compound	symmetry	functional	result
In₂SeS	P3̄m1, No. 164	PBE+D3(BJ)	cell volume V 223.4 Å³; number of formula units Z 2; volume per atom 27.92 Å³
Au2CuGe4	R-3m	PBEsol	cell volume V (hexagonal axes, 21 atoms) 386.3 Å³; volume per atom 18.40 Å³